First-principles data

With SevenNet-0 (machine-learned potential), we obtain for monoclinic KHO (#4) a cell volume V of 85.79 Å³, a number of formula units Z of 2 and a volume per atom of 14.30 Å³.

Calculations on cubic NiAuZn2 (#225) with DFT-r2SCAN yield a cell volume V of 218.2 Å³ and a number of atoms in the cell of 16.

With DFT-r2SCAN, we obtain for hexagonal LiNdSn (#186) a cell volume V of 606.0 Å³ and a number of atoms in the cell of 24.

Calculations on BaLaAsSe (R3m) with DFT-r2SCAN yield a cell volume V (hexagonal axes) of 398.0 Å³ and a number of atoms in the cell of 12.

Calculations on tetragonal LiMn2RhPt2 (#123) with DFT-r2SCAN yield a cell volume V (Z = 2) of 169.1 Å³ and a volume per atom of 14.09 Å³.

Calculations on Mn3In2Al (P2/m) with DFT-PBEsol yield a cell volume V of 90.79 Å³, a number of atoms in the cell of 6 and a volume per atom of 15.13 Å³.

Calculations on YCuPb (P63mc) with PET-OMAD-S (machine-learned potential) yield a cell volume V of 130.5 Å³ and a number of formula units Z of 2.

Calculations on hexagonal NaAlO2 (#194) with DFT-PBEsol yield a cell volume V (Z = 2) of 89.63 Å³.

With DFT-PBEsol, we obtain for Pb2ZrTiO6 (P4mm) a cell volume V (10 atoms) of 135.4 Å³ and a volume per atom of 13.54 Å³.

Calculations on GaAl3As3Sb (P3m1) with MACE-MPA-0 (machine-learned potential) yield a cell volume V (8 atoms) of 199.6 Å³.

Calculations on cubic LiNbCoAl (#216) with PET-OMat-S+D3(BJ) (machine-learned potential) yield a cell volume V (Z = 4) of 204.0 Å³.

With DFT-r2SCAN, we obtain for FeB-type HfSi (Pnma) a cell volume V of 135.1 Å³, a number of formula units Z of 4 and a volume per atom of 16.88 Å³.

With DFT-r2SCAN, we obtain for rhombohedral Sc7RhCl12 (#148) a cell volume V (hexagonal axes) of 1418 Å³ and a number of formula units Z of 3.

With r2SCAN+D4, we obtain for monoclinic Ba3Sr2Ti5O15 (#12) a cell volume V of 617.0 Å³ and a number of atoms in the cell of 50.

With DFT-r2SCAN, we obtain for monoclinic Ba3As2S8 (#15) a cell volume V (Z = 4) of 1436 Å³.

With SevenNet-0 (machine-learned potential), we obtain for Sc4Ru2NiGa (R-3m) a cell volume V (hexagonal axes) of 404.0 Å³, a number of atoms in the cell of 24 and a volume per atom of 16.83 Å³.